Sb2SSe2 (R-3m), sheet, 1 ML | HSEsol | surface ionization energy: 5.80 eV
LuCu2O4(11-1) surface (C2/c), top layer O, then O and 3 Cu, from the bulk band edges | DFT-HSE06 | surface ionization energy: 8.40 eV
Ge4Se3S (Pmn21), (010) surface, ending in Ge2SeS over Ge2Se2, from the bulk band edges | DFT-HSE06 | surface ionization energy: 4.67 eV
ordered W0.5Mo0.5STe (P2/m), sheet, 1 ML | SCAN+rVV10 (remark: doubtful) | surface ionization energy: 4.57 eV